When PuB6 (space group Pm-3m, No. 221) is calculated with r²SCAN, the calculated band gap is 0.00 eV.